DFT results

Calculations on Tl2SrTa2O7 (I4/mmm, #139) with r2SCAN with spin–orbit coupling yield an energy separation of the spin-split valence bands of 0.00 meV, a valence-band linear Rashba/Dresselhaus spin-splitting coefficient of 0.00 eV Å, a spin splitting ΔCB of 0.00 meV and a CB spin-splitting coefficient α of 0.00 eV Å.

Calculations on LiCuGa2S4 (I-4, #82) with r2SCAN meta-GGA yield an energy spacing of the two uppermost valence bands of 0.01 eV.

With r2SCAN+rVV10, we obtain for the (001) face of CaN2F2 (C2/m, #12) (F termination above Ca, from the bulk band edges) a surface electron affinity χ of 2.58 eV.

With r2SCAN meta-GGA, we obtain for Sc2AsN (P4/mmm, #123) a crystal density of 4.561 g/cm3, a nearest-neighbor distance averaged over all atoms of 2.527 Å, an average bond length from N to its 6 closest atoms of 2.534 Å and an average bond length from As to its 6 closest atoms of 2.534 Å.